First-principles data

According to r2SCAN, MgTc₂Zr₃ [P4/mmm] has a magnetic moment of 0.00 μB per atom. According to r2SCAN with HSE06 band edges, a V_Hf center in Cu₂HfSTe₂ [C2/m] (defect formation energy minimized over growth conditions) (remark: further charges may be stable) has a formation energy with Fermi level in mid gap of 2.13 eV. According to rev-vdW-DF2, K2PbZrTe4 [P2/m] (remark: doubtful: it includes the strain energy of another functional's geometry) has a formation energy of -0.87 eV per atom. According to r2SCAN, Cr3S4-type FeS₄Ti₂ has an elastic constant (C11) of 145 GPa, an elastic constant (C12) of 44.5 GPa, an elastic constant (C13) of 27.2 GPa, an elastic constant (C22) of 148 GPa, an elastic constant (C23) of 30.5 GPa and an elastic constant (C33) of 148 GPa. According to HSE06, InMg₂O₆Sb [R3] has a volume of 11.2 Å³ per atom. According to r2SCAN, Mg2BN2Br [C2/c] has a static dielectric constant of 9.0. According to r2SCAN+U, Ba4La4Cu4O9(BO3)3 [Pmm2] has a volume of 14.4 Å³ per atom. According to HSE06, MgO₄Sc₂ [Imma] has a formation energy of -3.42 eV per atom. At the r2SCAN+U+rVV10 level, CrRhBr6 [C2] (at 600 K) shows a frequency below which heat is carried in 100 nm grains (50%) of 44 cm-1 and a frequency below which heat is carried in 100 nm grains (90%) of 110 cm-1. At the HSE06 level, a Si_Ga center (site 1 of 2) in As₂GaIn [R3] (Si doping level: 12.5%) shows a calculated gap between filled and empty levels of 0.000 eV. According to HSE06, Al₃FeTaZr [R3m] (remark: without LO-TO splitting) has a highest zone-center phonon of 511 cm⁻¹. According to r2SCAN, Co₂Ge₂Tb [I4/mmm] has a mean spins with what they induce (Co) of 0.80 μB. According to r2SCAN+U, C₂LiMnO₆ [P1̄] has a mean Bader charge (Li) of 0.92 e, a mean Bader charge (Mn) of 1.92 e, a mean Bader charge (C) of 2.39 e and a mean Bader charge (O) of -1.27 e. According to MACE-MPA-0 (machine-learned potential), Sr5CaGe2O2 [I4/mmm] has a volume of 25.0 Å³ per atom. At the r2SCAN+rVV10 level, BiSb (bismuth antimonide) [R3m] shows a mean Bader charge (Bi) of 0.24 e and a mean Bader charge (Sb) of -0.24 e. At the LDA level, AlAuV [P6₃/mmc] (remark: not the ground state; doubtful: it includes the strain energy of another functional's geometry) shows a formation energy of -0.19 eV per atom. According to r2SCAN, a dilute F impurity in C₂MoTi [R3̄m] has a heat of solution of F on C's site of -3.91 eV, a heat of solution of F on C's site at saturation of 0.38 eV and a change of volume by one atom of F on C's site of 6.6 Å³. At the r2SCAN level, Al₇Ga₄Sr₃ [C2/m] shows a shear modulus of 38.8 GPa, a Young's modulus of 94.9 GPa, a Poisson ratio of 0.22, a density of 4.11 g/cm³, a hydrostatic bulk modulus of 57.1 GPa and a universal anisotropy index of 0.22. According to r2SCAN, IrMg₂Zn₃ [R3̄m] has a mean Bader charge (Mg) of 1.58 e, a mean Bader charge (Ir) of -2.26 e and a mean Bader charge (Zn) of -0.30 e. According to r2SCAN, Cu₃La₂Mg [P3̄m1] has an interband ε2 (0.5 eV) of 84, an interband ε2 (0.75 eV) of 55, an interband ε2 (1 eV) of 34, an interband ε2 (1.25 eV) of 22, an interband ε2 (1.5 eV) of 21 and an interband ε2 (2 eV) of 17. At the r2SCAN level, AgInS₂ (silver indium disulfide) [R3m] shows a field gradient Vzz (Ag) of -9.02 ×10²¹ V/m², a field gradient's asymmetry (Ag) of 0.00, a field gradient Vzz (In) of 2.14 ×10²¹ V/m², a field gradient's asymmetry (In) of 0.00, a quadrupole coupling size (In) of 40.0 MHz and a highest NQR line (In) of 6.67 MHz. At the BEEF-vdW level, TiZn2Si [C2/m] shows a volume of 14.5 Å³ per atom. At the r2SCAN level, BaHgIn₃ [I4mm] shows a states at Fermi level with spin-orbit coupling of 0.36 per eV per atom. According to r2SCAN+rVV10, Bi₄Ca₃ [Cmcm] has an absorption of a small sphere in water (400 to 700 nm) of 15 μm²/μm³ and an absorption of a small sphere in water (700 to 1350 nm) of 5.7 μm²/μm³.